Calculated properties

crystal, symmetry, method, result
TaNb3P4, "Cm, #8", DFT (PBEsol), unit cell volume 248.5 Å³; number of formula units Z 2
Fe3Pt2Ni, C2/m, EAM (force field), unit cell volume (Z = 2) 144.5 Å³
Ge2ZrTiO6, "P4mm, #99", DFT (PBE), unit cell volume (10 atoms) 139.0 Å³
Hg4TeSeS2, "Cm, #8", SevenNet-l3i5 (machine-learned potential), unit cell volume 484.5 Å³; number of atoms in the cell 16
Sc10V4O25, "I-4, #82", r2SCAN+U, unit cell volume 859.6 Å³; number of atoms in the cell 78; volume per atom 11.02 Å³
LiVSe2, "R3m, #160", DFT (LDA), "unit cell volume (hexagonal axes, 12 atoms) 190.8 Å³"
Ir3Pd, Pm-3m, DFT (PBE), unit cell volume 58.58 Å³; number of formula units Z 1
Hf4RuCo, "P4/mmm, #123", DFT (PBEsol), unit cell volume (6 atoms) 105.5 Å³
RbCo3O6, C2/m, DFT (r2SCAN), unit cell volume (Z = 2) 270.8 Å³
Sc(SO4)Cl, "P4/nmm, #129", r2SCAN+rVV10, unit cell volume 211.3 Å³; number of atoms in the cell 14; volume per atom 15.09 Å³
Sr2Ag2HfSe5, "C2/m, #12", DFT (r2SCAN), unit cell volume 504.9 Å³; number of formula units Z 2
Ta3NbV2N6, "P-6, #174", DFT (PBEsol), unit cell volume 125.9 Å³; number of atoms in the cell 12
ScB7N8, Imm2, PBE+D3(BJ), unit cell volume (32 atoms) 304.1 Å³
Na2ThOs4Si4, "I4/mmm, #139", DFT (r2SCAN), unit cell volume 407.0 Å³; number of formula units Z 2
LaAgSb2, P4/nmm, r2SCAN+rVV10, unit cell volume (8 atoms) 211.4 Å³; volume per atom 26.42 Å³
Ba4CaZn, "P4/mmm, #123", DFT (LDA), unit cell volume 241.0 Å³; number of formula units Z 1